DFT results

[DFT (r2SCAN)] AlIn2ScO6 [R3, No. 146] (remark: signs depend on the cell's orientation): lattice-mediated part of the Pockels coefficient r33 = -3.66 pm/V, lattice-mediated part of the Pockels coefficient r13 = -1.97 pm/V, lattice-mediated part of the Pockels coefficient r11 = 0.85 pm/V, lattice-mediated part of the Pockels coefficient r51 = -0.07 pm/V, lattice-mediated part of the Pockels coefficient r41 = -0.03 pm/V, lattice-mediated part of the Pockels coefficient r22 = 0.21 pm/V
[DFT (r2SCAN)] Al2CuAgO4 [P-6m2, No. 187] (remark: signs depend on the cell's orientation): lattice-mediated part of the Pockels coefficient r22 = 0.09 pm/V
[DFT (r2SCAN)] Zn5TeSe4 [R3m, No. 160] (remark: signs depend on the cell's orientation): lattice-mediated part of the Pockels coefficient r33 = -0.06 pm/V, lattice-mediated part of the Pockels coefficient r22 = 0.16 pm/V, lattice-mediated part of the Pockels coefficient r13 = 0.12 pm/V, lattice-mediated part of the Pockels coefficient r51 = 0.10 pm/V
[DFT (r2SCAN)] magnesium ditantalate [Pmn2_1, No. 31] (remark: signs depend on the cell's orientation): lattice-mediated part of the Pockels coefficient r33 = -14.2 pm/V, lattice-mediated part of the Pockels coefficient r42 = -8.07 pm/V, lattice-mediated part of the Pockels coefficient r23 = -3.70 pm/V, lattice-mediated part of the Pockels coefficient r51 = 0.82 pm/V, lattice-mediated part of the Pockels coefficient r13 = -0.08 pm/V
[DFT (r2SCAN)] Ca3Ga3NbSi2O14 [P321] (remark: signs depend on the cell's orientation): lattice-mediated part of the Pockels coefficient r11 = 0.43 pm/V, lattice-mediated part of the Pockels coefficient r41 = -0.18 pm/V
[r2SCAN and r2SCAN+rVV10] Cs3SbO3 [P2_13, No. 198] (remark: signs depend on the cell's orientation): lattice-mediated part of the Pockels coefficient r41 = -0.18 pm/V